Calculated properties

[r²SCAN+rVV10] C18H18S4 (P21/c): number of electrons in occupied 2p states per C atom = 3.1, number of electrons in occupied 1s states per H atom = 0.7, occupied H 1s band centre relative to the VBM = -5.75 eV, number of electrons in occupied 3p states per S atom = 4.2, occupied S 3p band centre relative to the VBM = -2.41 eV
[r²SCAN] BaGa2Sn (Pnma): number of electrons in occupied 5s states per Sn atom = 1.4, tin 5s band centre (filled states only, Fermi level at zero) = -7.28 eV, number of electrons in occupied 5p states per Sn atom = 2.7, tin 5p band centre (filled states only, Fermi level at zero) = -3.00 eV